Computed values

| Crystal | Symmetry | System | Functional | Result |
|---|---|---|---|---|
| Y6CTe5 | C2/m | - | r2SCAN+rVV10 | avg. Bader vol. (Y) 16.8 Å3; avg. Bader vol. (C) 23.6 Å3; avg. Bader vol. (Te) 39.8 Å3 |
| Ca3Al2N4 | C2/c | (001) surface | r2SCAN | surface energy per unit area 1.40 J m-2 |